With DFT (r2SCAN), we obtain for Ba3C2Te2 in P-3m1 a magnetic moment of 0.00 μB per formula unit.
Calculations on rhombohedral K3CeU3Se8 in R-3m, No. 166 with r²SCAN+rVV10 yield a magnetic moment of 9.0 μB per formula unit.
Calculations on hexagonal LaNiPH2 in P63/mmc, No. 194 with DFT (r2SCAN) yield a magnetic moment of 0.00 μB per formula unit.
Calculations on tetragonal LiNiO2 in I41/amd, No. 141 with r²SCAN+U yield a magnetic moment of 1.0 μB per formula unit.
With DFT (PBEsol), we obtain for orthorhombic TiAl2B4 in Immm, No. 71 a magnetic moment of 0.00 μB per formula unit.
Calculations on trigonal TaNbFe4 in P-3m1, No. 164 with DFT (PBEsol) (remark: doubtful; another spin order may be lower) yield a magnetic moment of 0.86 μB per formula unit.
Calculations on triclinic Ag8Pt(BC4N4)7(CN)4 in P1, No. 1 with DFT (r2SCAN) (remark: the magnetic order is undecided) yield a magnetic moment of 1.00 μB per formula unit.
Calculations on rhombohedral NaY2InS4 in R-3m, No. 166 with DFT (r2SCAN) yield a magnetic moment of 0.00 μB per formula unit.